Calculations on Rh<sub>4</sub>Sn<sub>3</sub>As [Pm, #6] with r2SCAN yield a 4d-projected electron count per Rh site in the occupied bands of 8.4, a DOS-weighted average of E − E<sub>F</sub> over occupied Rh 4d states of -2.48 eV, a 5s-projected electron count per Sn site in the occupied bands of 1.4, a DOS-weighted average of E − E<sub>F</sub> over occupied Sn 5s states of -7.69 eV, a 5p-projected electron count per Sn site in the occupied bands of 2.4 and a DOS-weighted average of E − E<sub>F</sub> over occupied Sn 5p states of -3.34 eV. Calculations on Pt<sub>2</sub>ZrAl [P6<sub>3</sub>/mmc, #194] with r2SCAN yield a main component V<sub>zz</sub> of the EFG tensor at Zr of -8.29 ×10²¹ V/m², an EFG asymmetry parameter η at the Zr site of 0.00, an absolute value of the nuclear quadrupole coupling constant of zirconium of 35.3 MHz, a highest Zr NQR frequency of 10.6 MHz, a main component V<sub>zz</sub> of the EFG tensor at Al of 3.95 ×10²¹ V/m² and an EFG asymmetry parameter η at the Al site of 0.00. With r2SCAN, we obtain for LaMg<sub>2</sub>SnN [P4/mmm, #123] a D(E<sub>F</sub>) with spin-orbit interaction of 0.06 per eV per atom. Calculations on Y<sub>2</sub>Ni<sub>2</sub>Pt [Immm, #71] with r2SCAN yield a reflectance (λ = 450 nm) of 57 %, a reflectance (λ = 550 nm) of 54 %, a reflectance (λ = 633 nm) of 55 % and a reflectance (λ = 650 nm) of 54 %. With r2SCAN, we obtain for AgSn<sub>2</sub>(PO<sub>4</sub>)<sub>3</sub> [R-3c, #167] an effective mass of holes in the a–b plane of 7.7 mₑ and a m<sub>h</sub>* along c of 4.0 mₑ. Calculations on CmSCl [P2<sub>1</sub>/c, #14] with r2SCAN+rVV10 yield a compression modulus of 48 GPa. With r2SCAN, we obtain for CsSiH<sub>5</sub> [Imma, #74] an electron DOS mass m<sub>de</sub> of 0.46 mₑ, an effective density of states in the conduction band at 300 K of 7.8e+18 cm^-3, a gap to the next-higher conduction band of 1.74 eV, a hole eff. mass of 1.6 mₑ, a valence-band density-of-states effective mass of 2.6 mₑ and a N<sub>V</sub> (300 K) of 1e+20 cm^-3. With r2SCAN+rVV10, we obtain for Cs<sub>4</sub>TiS<sub>4</sub> [P4<sub>2</sub>/nmc, #137] a heat of formation of -1.58 eV/atom. Calculations on SrCaNBr [R3m, #160] with r2SCAN yield an effective mass of holes in the a–b plane of 8.9 mₑ and a m<sub>h</sub>* along c of 34 mₑ. With the study of adsorption in HSE06 (starting from r2SCAN's structures), we obtain for the (0001) surface plane of Nb<sub>3</sub>Al<sub>2</sub>C<sub>2</sub> [P-6m2, #187] a DFT-HSE06 adsorption energy of atomic hydrogen of -0.38 eV. Calculations on a-Si<sub>0.45</sub>Y<sub>0.35</sub>B<sub>0.2</sub>O<sub>x</sub>N<sub>y</sub> (N/(N+O) = 0.2) with r2SCAN+rVV10 (remark: a learned potential made the glass) yield an average Born effective charge of B of 2.13 e, an average Born effective charge of N of -2.25 e, an average Born effective charge of O of -1.94 e, an average Born effective charge of Si of 3.20 e and an average Born effective charge of Y of 3.66 e. With r2SCAN, we obtain for Rh<sub>3</sub>Pt<sub>7</sub> [C2/m, #12] a nearest-neighbour bond length d(Rh–Pt) of 2.72 Å and a nearest-neighbour spacing d(Pt–Pt) of 2.75 Å. Calculations on Ti<sub>2</sub>NiIr<sub>2</sub>CuAl<sub>2</sub> [P-4m2, #115] with r2SCAN yield a calculated VBM–CBM gap of 0.00 eV. With DD-RSH-CAM, we obtain for tungsten(IV) selenide [P-6m2, #187] ((0001)-plane biaxial strain: +3%, cell clamped out of plane) a calculated VBM–CBM gap of 1.39 eV. As measured, unstrained WSe2 (P63/mmc) has a band gap of 1.16 eV (single crystal, indirect, photocurrent spectroscopy). With HSE06, we obtain for Eu<sub>6</sub>Mg<sub>7</sub>H<sub>26</sub> [C2/m, #12] a calculated VBM–CBM gap of 2.08 eV. With r2SCAN with HSE06 band edges, we obtain for the Mg<sub>Li</sub> defect in Li<sub>7</sub>NbO<sub>6</sub> [R3, #146] (Wyckoff position 3a (0, 0, 0)) (remark: further charges may be stable; The perfect crystal gains by a distortion that a defect or a carrier set off in another calculation, so it is probably unstable at 0 K, and these numbers are for the undistorted form) a ZPL for capture of a valence-band hole (initial charge state 0) of 4.04 eV, a reorganisation energy λ for hole capture by a centre of charge 0 of 1.05 eV, an average phonon energy for hole capture in charge state 0 of 84 meV, a lower bound on the HR factor for hole capture at charge 0 of 12.4, a classical barrier for nonradiative hole capture in charge state 0 of 2.13 eV and a PL band maximum ħω_max for radiative capture of a VBM hole in charge state 0 of 2.99 eV. With r2SCAN+U, we obtain for hexagonal perovskite barium nickel trioxide a heat of formation of -1.88 eV/atom. Calculations on NaLiMn(CO3)(PO4) [P21] with r2SCAN+U yield an electron DOS mass m<sub>de</sub> of 3.0 mₑ, an effective density of states in the conduction band at 300 K of 1.3e+20 cm^-3, an energy separation to the next conduction band of the same spin of 0.24 eV, an energy offset to the CBM of the other spin channel of 2.33 eV, a hole eff. mass of 7.6 mₑ and a valence-band density-of-states effective mass of 8.2 mₑ. Calculations on Ba<sub>6</sub>Ca<sub>7</sub> [R-3m, #166] with r2SCAN yield a density of electronic states at ε<sub>F</sub> of 0.70 per eV per atom. Calculations on Tl<sub>2</sub>SiS<sub>3</sub> [C2/m, #12] with r2SCAN+rVV10 yield a ⟨V<sub>Bader</sub>⟩(Tl) of 30.0 Å3, a ⟨V<sub>Bader</sub>⟩(Si) of 5.7 Å3 and a ⟨V<sub>Bader</sub>⟩(S) of 30.1 Å3. With PET-MAD-S 1.6 (machine-learned potential), we obtain for the (010) surface plane of Pb<sub>4</sub>SSe<sub>3</sub> [C2/m, #12] (10.7 Å thick film) a surface energy per unit area of 0.45 J m⁻². With r2SCAN+rVV10, we obtain for CoN<sub>2</sub>Se<sub>2</sub> [C2/m, #12] a bare intraband plasma frequency ħω_p of 2.02 eV, a lowest unscreened intraband plasma energy over electric-field directions of 0.14 eV, a first (lowest) plasmon energy of 0.68 eV, an optical transparency window width ΔE above the plasmon of 0.00 eV, a total solar absorptance of an opaque surface of 64 % and a T<sub>lum</sub> (film thickness 10 nm) of 37 %. Calculations on Cs2US4 [I4/mmm] with r2SCAN yield an electronic band gap at the r2SCAN level without SOC of 0.74 eV. With r2SCAN, we obtain for the (10-10) surface plane of NiSc<sub>7</sub>Cl<sub>12</sub> [R-3, #148] (Cl-terminated, with Cl, Cl, a half layer of Sc, ScCl, Cl, ScCl and NiSc beneath) a magnetization integrated within the sphere around each topmost Sc atom of 0.01 Bohr magnetons. Calculations on the In<sub>Zn</sub> defect in 15R-zinc monosulfide (3a site (0, 0, 0.4), most favorable growth conditions for the defect) with r2SCAN with HSE06 band edges yield a defect formation energy ΔH<sub>D</sub>,q (q = +1, E<sub>F</sub> = E<sub>V</sub>) of -1.49 eV and a defect formation energy ΔH<sub>D</sub>,q (q = -1, E<sub>F</sub> = E<sub>V</sub>) of 4.61 eV. Calculations on B2 ScAl (r2SCAN-optimized structure) with RPA yield a heat of formation of -0.46 eV/atom. Calculations on Sr4Bi2O [I4/mmm] with r2SCAN shifted to the HSE06 gap+SOC yield a real part of the refractive index at 589 nm with the electric field perpendicular to c of 3.20 and a c-axis refractive index at 589 nm of 3.50. Calculations on cesium nitridotrioxoosmate(VIII) [Pnma, #62] with r2SCAN (remark: has imaginary modes; without LO-TO splitting) yield a highest optical phonon frequency at Γ of 1089 cm⁻¹. Calculations on Li<sub>2</sub>MnGeCl<sub>6</sub> [R3, #146] with r2SCAN+U yield an effective mass of electrons of 3.00 mₑ. Calculations on the (101) surface plane of LaPdGa<sub>6</sub> [P4/mmm, #123] with r2SCAN yield a surface energy per unit area of 1.05 J m⁻². Calculations on MnNi<sub>2</sub>Ir<sub>6</sub> [P-1, #2] with r2SCAN yield a density of electronic states at ε<sub>F</sub> of 0.88 per eV per atom. With HSE06, we obtain for TlCaTiBr<sub>6</sub> [C2/c, #15] a magnitude of the largest Ti magnetic moment within atomic spheres of 0.87 Bohr magnetons.